Task: estimate the r2SCAN meta-GGA result for La2AuZn (Pmma).
Answer: electrons per atom (filled shells, La 5d) 2.4, band centre from the Fermi level (filled shells, La 5d) -1.96 eV, electrons per atom (filled shells, La 4f) 0.2, band centre from the Fermi level (filled shells, La 4f) -1.52 eV, electrons per atom (filled shells, Au 5d) 9.5 and band centre from the Fermi level (filled shells, Au 5d) -4.94 eV

Q: What does r2SCAN meta-GGA give for Na3SnSiO4(BO3) (P21/m)?
A: The electrons per atom (filled shells, Sn 5s) is 0.6, the band centre from the valence band top (filled shells, Sn 5s) is -7.03 eV, the electrons per atom (filled shells, Sn 5p) is 0.9, the band centre from the valence band top (filled shells, Sn 5p) is -4.53 eV, the electrons per atom (filled shells, Si 3p) is 0.9 and the band centre from the valence band top (filled shells, Si 3p) is -4.22 eV.

Task: estimate the r2SCAN+U result for Ba3Ti2VO9 (C2/m).
Answer: electrons per atom (filled shells, O 2p) 5.1 and band centre from the valence band top (filled shells, O 2p) -2.94 eV

Q: What does r2SCAN meta-GGA give for SrZr4(AsO4)6 (R-3)?
A: The electrons per atom (filled shells, O 2p) is 5.0 and the band centre from the valence band top (filled shells, O 2p) is -1.95 eV.

Task: estimate the r2SCAN meta-GGA result for PtCuIn (P4/nmm).
Answer: electrons per atom (filled shells, In 5p) 2.1 and band centre from the Fermi level (filled shells, In 5p) -3.95 eV

Task: estimate the r2SCAN meta-GGA result for Cs2ZnO2 (P2_1/c).
Answer: electrons per atom (filled shells, Cs 5p) 5.9, band centre from the valence band top (filled shells, Cs 5p) -8.41 eV, electrons per atom (filled shells, Zn 3d) 9.9, band centre from the valence band top (filled shells, Zn 3d) -4.98 eV, electrons per atom (filled shells, O 2p) 5.4 and band centre from the valence band top (filled shells, O 2p) -1.43 eV

Q: What does r2SCAN meta-GGA give for Y4CoGa (C2/c)?
A: The electrons per atom (filled shells, Ga 4p) is 2.6 and the band centre from the Fermi level (filled shells, Ga 4p) is -1.51 eV.

Task: estimate the r2SCAN meta-GGA result for La2Ga3 (Cmce).
Answer: electrons per atom (filled shells, La 5d) 2.1, band centre from the Fermi level (filled shells, La 5d) -1.72 eV, electrons per atom (filled shells, La 4f) 0.1, band centre from the Fermi level (filled shells, La 4f) -1.15 eV, electrons per atom (filled shells, Ga 4s) 1.1 and band centre from the Fermi level (filled shells, Ga 4s) -6.06 eV

Q: What does r2SCAN meta-GGA give for YZrGe4 (Amm2)?
A: The electrons per atom (filled shells, Ge 4p) is 2.7 and the band centre from the Fermi level (filled shells, Ge 4p) is -3.03 eV.

Q: What does r2SCAN meta-GGA give for AgAsO3 (C2/c)?
A: The electrons per atom (filled shells, O 2p) is 5.0 and the band centre from the valence band top (filled shells, O 2p) is -4.01 eV.

Task: estimate the r2SCAN meta-GGA result for ScZr2In (P4/mmm).
Answer: electrons per atom (filled shells, In 5p) 2.6 and band centre from the Fermi level (filled shells, In 5p) -2.19 eV

Task: estimate the r2SCAN+U+rVV10 result for MoBr2Cl (Pmmn).
Answer: electrons per atom (filled shells, Mo 4d) 4.6, band centre from the valence band top (filled shells, Mo 4d) -2.55 eV, electrons per atom (filled shells, Br 4p) 5.3, band centre from the valence band top (filled shells, Br 4p) -1.90 eV, electrons per atom (filled shells, Cl 3p) 5.4 and band centre from the valence band top (filled shells, Cl 3p) -2.60 eV

Q: What does r2SCAN+U give for Na4PuMo4O16 (I41/a)?
A: The electrons per atom (filled shells, Pu 6d) is 1.3, the band centre from the valence band top (filled shells, Pu 6d) is -3.40 eV, the electrons per atom (filled shells, Pu 5f) is 4.6, the band centre from the valence band top (filled shells, Pu 5f) is -1.26 eV, the electrons per atom (filled shells, Mo 4d) is 3.4 and the band centre from the valence band top (filled shells, Mo 4d) is -3.64 eV.

Q: What does r2SCAN meta-GGA give for Ni2Rh5Pt2 (C2/m)?
A: The electrons per atom (filled shells, Ni 3d) is 8.7, the band centre from the Fermi level (filled shells, Ni 3d) is -2.14 eV, the electrons per atom (filled shells, Rh 4d) is 8.2, the band centre from the Fermi level (filled shells, Rh 4d) is -2.97 eV, the electrons per atom (filled shells, Pt 5d) is 8.9 and the band centre from the Fermi level (filled shells, Pt 5d) is -3.82 eV.

Task: estimate the r2SCAN meta-GGA result for Sc2CuB6 (Pbam).
Answer: electrons per atom (filled shells, Sc 3d) 1.8, band centre from the Fermi level (filled shells, Sc 3d) -3.13 eV, electrons per atom (filled shells, Cu 3d) 9.5, band centre from the Fermi level (filled shells, Cu 3d) -3.94 eV, electrons per atom (filled shells, B 2p) 2.6 and band centre from the Fermi level (filled shells, B 2p) -4.26 eV

Q: What does r2SCAN+U+rVV10 give for VBrCl (P3m1)?
A: The electrons per atom (filled shells, V 3d) is 3.7, the band centre from the valence band top (filled shells, V 3d) is -0.94 eV, the electrons per atom (filled shells, Br 4p) is 5.4, the band centre from the valence band top (filled shells, Br 4p) is -3.29 eV, the electrons per atom (filled shells, Cl 3p) is 5.5 and the band centre from the valence band top (filled shells, Cl 3p) is -4.03 eV.